DFT results

We ran r²SCAN+U on MnO$_4$Ti (P4$_2$/m, No. 84) and found that its total magnetic moment is 0.00 μB/formula unit.

We ran r²SCAN+rVV10 on F$_4$HgMg (C2/c, No. 15) and found that its total magnetic moment is 0.00 μB/formula unit.